Task: estimate the r2SCAN meta-GGA result for BeAs₂ (space group P2₁/c, monoclinic) (absolute temperature 300 K).
Answer: lattice thermal conductivity along the a axis 32 W/m·K, phonon thermal conductivity along b 39 W/m·K and κ_L along c 55 W/m·K

Task: estimate the r²SCAN+U result for BaCoRuO₅ (space group P1̄, triclinic).
Answer: occupation n_2p per O atom 5.0 and mean energy of the filled oxygen 2p states measured from the valence band edge -3.32 eV

Task: estimate the DFT (PBEsol) result for Rb₂Cu₂SSe (space group Amm2, orthorhombic).
Answer: ΔH_f -0.7 eV/atom

Q: What does r2SCAN meta-GGA give for Ca6AgIn (space group I4/mmm)?
A: The real relative permittivity (n² − k²) at 633 nm is -9.0 and the absorptive part ε_2 of the complex permittivity for 633 nm light is 4.3.

Q: What does HSE06 hybrid DFT give for CuMg2Ta2O8 (space group C2/c)?
A: The calculated bandgap is 3.5 eV.

Q: What does r²SCAN+rVV10 give for Pb₂PtSn₃O₁₂ (space group P2/c, monoclinic)?
A: The volume per atom is 12 Å3/atom.

Task: estimate the r²SCAN shifted to the HSE06 gap with spin–orbit coupling result for K₂AtBr₅ (space group P1̄, triclinic).
Answer: direct absorption edge (α = 10 μm⁻¹) 2.01 eV and ideal solar cell efficiency for a 0.5 μm thick absorber with direct absorption only 18.8 %

Task: estimate the r2SCAN meta-GGA result for Dy(HCO₂)₃ (space group R3m, rhombohedral).
Answer: volume per atom 9 Å3/atom